DFT results

| Formula | Space group | Theory | Remark | Result |
|---|---|---|---|---|
| GeSiO4 | I-4 | r²SCAN shifted to the HSE06 gap | - | long-wavelength limit of the optical refractive index n∞ 1.52; high-frequency dielectric constant ε∞ 2.32; refractive index at a wavelength of 589 nm 1.53; birefringence Δn at long wavelengths 0.012; Δn at 589 nm 0.012; Abbe coefficient 70 |
| Fr2LiSmI6 | #225 | r²SCAN+rVV10 shifted to the HSE06 gap | 4f levels left out | long-wavelength limit of the optical refractive index n∞ 1.97; high-frequency dielectric constant ε∞ 3.89; refractive index at a wavelength of 589 nm 2.04; Abbe coefficient 18; optical absorption edge at 1 μm⁻¹ (direct transitions only) 4.10 eV; calculated absorption onset relative to the band gap 0.17 eV |
| PbBiF5 | #1 | r²SCAN shifted to the HSE06 gap with spin–orbit coupling | - | long-wavelength limit of the optical refractive index n∞ 1.87; high-frequency dielectric constant ε∞ 3.48; refractive index at a wavelength of 589 nm 1.90; birefringence Δn at long wavelengths 0.035; Δn at 589 nm 0.040; Abbe coefficient 32 |
| MgGa2Br2Cl6 | P-3 | r²SCAN+rVV10 shifted to the HSE06 gap | - | long-wavelength limit of the optical refractive index n∞ 1.67; high-frequency dielectric constant ε∞ 2.77; refractive index at a wavelength of 589 nm 1.69; birefringence Δn at long wavelengths 0.051; Δn at 589 nm 0.057; Abbe coefficient 37 |
| K2CeUO6 | #225 | r²SCAN shifted to the HSE06 gap | - | long-wavelength limit of the optical refractive index n∞ 2.05; high-frequency dielectric constant ε∞ 4.21; refractive index at a wavelength of 589 nm 2.12; Abbe coefficient 19; optical absorption edge at 1 μm⁻¹ (direct transitions only) 4.08 eV; calculated absorption onset relative to the band gap 0.27 eV |
| Cm2Sn2O7 | #227 | r²SCAN shifted to the HSE06 gap | - | long-wavelength limit of the optical refractive index n∞ 2.02; high-frequency dielectric constant ε∞ 4.09; refractive index at a wavelength of 589 nm 2.06; Abbe coefficient 37; optical absorption edge at 1 μm⁻¹ (direct transitions only) 4.42 eV; calculated absorption onset relative to the band gap 0.88 eV |
| Cs2HgMnCl6 | Fm-3m | r²SCAN+U+rVV10 shifted to the HSE06 gap | - | long-wavelength limit of the optical refractive index n∞ 1.91; high-frequency dielectric constant ε∞ 3.64; refractive index at a wavelength of 589 nm 1.99; optical absorption edge at 1 μm⁻¹ (direct transitions only) 2.95 eV; calculated absorption onset relative to the band gap 1.25 eV; optical absorption edge at 10 μm⁻¹ (direct transitions only) 3.41 eV |
| CsKNa2Te2 | P4mm | r²SCAN+rVV10 shifted to the HSE06 gap | - | long-wavelength limit of the optical refractive index n∞ 2.05; high-frequency dielectric constant ε∞ 4.20; refractive index at a wavelength of 589 nm 2.19; birefringence Δn at long wavelengths 0.021; Δn at 589 nm 0.024; Abbe coefficient 9.2 |
| LiUVO6 | P-1 | r²SCAN shifted to the HSE06 gap | - | long-wavelength limit of the optical refractive index n∞ 1.88; high-frequency dielectric constant ε∞ 3.54; refractive index at a wavelength of 589 nm 1.93; birefringence Δn at long wavelengths 0.063; Δn at 589 nm 0.066; Abbe coefficient 25 |
| C3H6F3O3SSe2 | #2 | r²SCAN+rVV10 shifted to the HSE06 gap | - | long-wavelength limit of the optical refractive index n∞ 1.92; high-frequency dielectric constant ε∞ 3.70; refractive index at a wavelength of 589 nm 2.39; birefringence Δn at long wavelengths 0.391; Δn at 589 nm 1.300; optical absorption edge at 1 μm⁻¹ (direct transitions only) 1.93 eV |
| Ag5Pd2F12 | P-1 | r²SCAN shifted to the HSE06 gap | - | long-wavelength limit of the optical refractive index n∞ 2.19; high-frequency dielectric constant ε∞ 4.82; refractive index at a wavelength of 589 nm 3.04; birefringence Δn at long wavelengths 0.302; Δn at 589 nm 1.371; optical absorption edge at 1 μm⁻¹ (direct transitions only) 1.85 eV |
| NiCo3O8 | Cmc21 | r²SCAN+U shifted to the HSE06 gap | - | long-wavelength limit of the optical refractive index n∞ 3.13; high-frequency dielectric constant ε∞ 9.82; refractive index at a wavelength of 589 nm 4.16; birefringence Δn at long wavelengths 0.047; Δn at 589 nm 0.595; optical absorption edge at 1 μm⁻¹ (direct transitions only) 2.04 eV |
| NaFeHfS3 | #2 | r²SCAN shifted to the HSE06 gap | - | long-wavelength limit of the optical refractive index n∞ 2.90; high-frequency dielectric constant ε∞ 8.40; refractive index at a wavelength of 589 nm 2.77; birefringence Δn at long wavelengths 0.734; Δn at 589 nm 0.782; optical absorption edge at 1 μm⁻¹ (direct transitions only) 1.01 eV |
| BaTeO3 (barium tellurite) | #14 | r²SCAN+rVV10 shifted to the HSE06 gap | - | long-wavelength limit of the optical refractive index n∞ 1.97; high-frequency dielectric constant ε∞ 3.87; refractive index at a wavelength of 589 nm 2.01; birefringence Δn at long wavelengths 0.078; Δn at 589 nm 0.088; Abbe coefficient 30 |
| YCrPoO6 | #163 | r²SCAN shifted to the HSE06 gap | - | long-wavelength limit of the optical refractive index n∞ 2.44; high-frequency dielectric constant ε∞ 5.94; refractive index at a wavelength of 589 nm 3.28; birefringence Δn at long wavelengths 0.573; Δn at 589 nm 1.541; optical absorption edge at 1 μm⁻¹ (direct transitions only) 2.05 eV |
| CsGdZnS3 | #63 | r²SCAN+rVV10 shifted to the HSE06 gap | - | long-wavelength limit of the optical refractive index n∞ 2.18; high-frequency dielectric constant ε∞ 4.74; refractive index at a wavelength of 589 nm 2.27; birefringence Δn at long wavelengths 0.103; Δn at 589 nm 0.125; Abbe coefficient 17 |
| AlCrS3 | Pnma | r²SCAN shifted to the HSE06 gap | - | long-wavelength limit of the optical refractive index n∞ 2.40; high-frequency dielectric constant ε∞ 5.76; refractive index at a wavelength of 589 nm 2.55; birefringence Δn at long wavelengths 0.112; Δn at 589 nm 0.142; Abbe coefficient 11 |
| Ba3TeO6 (barium orthotellurate) | #225 | r²SCAN shifted to the HSE06 gap | - | long-wavelength limit of the optical refractive index n∞ 1.89; high-frequency dielectric constant ε∞ 3.57; refractive index at a wavelength of 589 nm 1.92; Abbe coefficient 42; optical absorption edge at 1 μm⁻¹ (direct transitions only) 6.21 eV; calculated absorption onset relative to the band gap 0.86 eV |
| MnV2S4 | #12 | r²SCAN shifted to the HSE06 gap | - | long-wavelength limit of the optical refractive index n∞ 3.24; high-frequency dielectric constant ε∞ 10.5; refractive index at a wavelength of 589 nm 3.61; birefringence Δn at long wavelengths 0.381; Δn at 589 nm 0.509; optical absorption edge at 1 μm⁻¹ (direct transitions only) 1.57 eV |
| MgZn2MoN4 | #121 | r²SCAN shifted to the HSE06 gap | - | long-wavelength limit of the optical refractive index n∞ 2.51; high-frequency dielectric constant ε∞ 6.32; refractive index at a wavelength of 589 nm 2.66; birefringence Δn at long wavelengths 0.115; Δn at 589 nm 0.142; Abbe coefficient 13 |
| BiAsSe3 | P21/m | r²SCAN shifted to the HSE06 gap with spin–orbit coupling | - | long-wavelength limit of the optical refractive index n∞ 4.63; high-frequency dielectric constant ε∞ 21.5; refractive index at a wavelength of 589 nm 5.04; birefringence Δn at long wavelengths 1.346; Δn at 589 nm 1.316; optical absorption edge at 1 μm⁻¹ (direct transitions only) 0.80 eV |
| RbInMo2O8 | P-3m1 | r²SCAN shifted to the HSE06 gap | - | long-wavelength limit of the optical refractive index n∞ 1.79; high-frequency dielectric constant ε∞ 3.22; refractive index at a wavelength of 589 nm 1.83; birefringence Δn at long wavelengths 0.038; Δn at 589 nm 0.040; Abbe coefficient 32 |
| C30H16N4 | P-1 | r²SCAN+rVV10 shifted to the HSE06 gap | - | long-wavelength limit of the optical refractive index n∞ 2.32; high-frequency dielectric constant ε∞ 5.38; birefringence Δn at long wavelengths 1.137; Δn at 589 nm 2.347; optical absorption edge at 1 μm⁻¹ (direct transitions only) 1.11 eV |
| Ra2NbVO6 | I4/mmm | r²SCAN+U shifted to the HSE06 gap | - | long-wavelength limit of the optical refractive index n∞ 2.25; high-frequency dielectric constant ε∞ 5.06; refractive index at a wavelength of 589 nm 2.34; birefringence Δn at long wavelengths 0.030; Δn at 589 nm 0.037; optical absorption edge at 1 μm⁻¹ (direct transitions only) 3.40 eV |
| U2TaS6 | #14 | r²SCAN shifted to the HSE06 gap | - | long-wavelength limit of the optical refractive index n∞ 4.12; high-frequency dielectric constant ε∞ 17.0; refractive index at a wavelength of 589 nm 3.05; birefringence Δn at long wavelengths 1.499; Δn at 589 nm 0.099; optical absorption edge at 1 μm⁻¹ (direct transitions only) 0.74 eV |
| CsBe2MnCl8 | P-1 | r²SCAN+U+rVV10 shifted to the HSE06 gap | - | long-wavelength limit of the optical refractive index n∞ 2.08; high-frequency dielectric constant ε∞ 4.31; refractive index at a wavelength of 589 nm 1.63; birefringence Δn at long wavelengths 0.435; Δn at 589 nm 0.116; optical absorption edge at 1 μm⁻¹ (direct transitions only) 1.33 eV |
| Rb2SnI2Br4 | #139 | r²SCAN+rVV10 shifted to the HSE06 gap | - | long-wavelength limit of the optical refractive index n∞ 1.97; high-frequency dielectric constant ε∞ 3.89; refractive index at a wavelength of 589 nm 2.20; birefringence Δn at long wavelengths 0.102; Δn at 589 nm 0.267; optical absorption edge at 1 μm⁻¹ (direct transitions only) 2.07 eV |
| C7H12O10PbS | P-1 | r²SCAN+rVV10 shifted to the HSE06 gap | - | long-wavelength limit of the optical refractive index n∞ 1.76; high-frequency dielectric constant ε∞ 3.11; refractive index at a wavelength of 589 nm 1.80; birefringence Δn at long wavelengths 0.287; Δn at 589 nm 0.333; Abbe coefficient 24 |
| C12H10Cl2CsN2O4 | #2 | r²SCAN+rVV10 shifted to the HSE06 gap | - | long-wavelength limit of the optical refractive index n∞ 2.18; high-frequency dielectric constant ε∞ 4.75; refractive index at a wavelength of 589 nm 1.95; birefringence Δn at long wavelengths 0.696; Δn at 589 nm 1.027; optical absorption edge at 1 μm⁻¹ (direct transitions only) 0.78 eV |
| InCrCl6 | #5 | r²SCAN+U+rVV10 shifted to the HSE06 gap | - | long-wavelength limit of the optical refractive index n∞ 1.89; high-frequency dielectric constant ε∞ 3.57; refractive index at a wavelength of 589 nm 1.94; birefringence Δn at long wavelengths 0.046; Δn at 589 nm 0.053; Abbe coefficient 26 |
| Sr2HfSnO6 | Fm-3m | r²SCAN shifted to the HSE06 gap | - | long-wavelength limit of the optical refractive index n∞ 1.92; high-frequency dielectric constant ε∞ 3.67; refractive index at a wavelength of 589 nm 1.94; Abbe coefficient 46; optical absorption edge at 1 μm⁻¹ (direct transitions only) 6.42 eV; calculated absorption onset relative to the band gap 0.65 eV |
| Ag3Zr2F14 | P-1 | r²SCAN shifted to the HSE06 gap | - | long-wavelength limit of the optical refractive index n∞ 1.74; high-frequency dielectric constant ε∞ 3.04; refractive index at a wavelength of 589 nm 1.86; birefringence Δn at long wavelengths 0.366; Δn at 589 nm 0.552; Abbe coefficient 6.1 |